Simulation summary

Q: What does r²SCAN give for Na3In(PO4)2 (space group P21/c)?
A: The calculated minimum vertical gap between the valence and conduction bands is 4.49 eV.

Q: What does r²SCAN give for rubidium azide (space group P4/mmm, #123)?
A: The average electron effective mass is 0.64 m_0.

Q: What does HSE give for Al2Si2O9H4 (space group Cc, #9)?
A: The calculated minimum vertical gap between the valence and conduction bands is 7.16 eV and the calculated E_gap with SO coupling is 7.07 eV.

Q: What does PET-MAD-S 1.6 (machine-learned potential) give for Al2ZnGeN4 (space group I-42m, #121)?
A: The E_f is -1.02 eV per atom.